Simulation summary

| compound | symmetry | system | functional | volume [Å³ per atom] |
|---|---|---|---|---|
| Ca2PtCu3Ge4 | P-4m2 | - | DFT-r2SCAN | 17.7 |
| Be4Zn2Se5Te | P3m1 | +0.5% biaxial strain in the (0001) plane | DFT-r2SCAN | 20.1 |
| MnFeCo2 | P4/mmm | - | DFT-r2SCAN | 11.5 |
| Cu6AuGe2 | P-62m | - | DFT-r2SCAN | 13.4 |
| La8PdAu2 | C2/m | - | DFT-r2SCAN | 30.9 |
| HfRu4Zn2Ge | P4/mmm | - | WC | 14.2 |
| AlB2P2As | Imm2 | - | SevenNet-0 (machine-learned potential) | 14.9 |
| Cu2SiSe4 | I-42m | - | DFT-r2SCAN | 22.1 |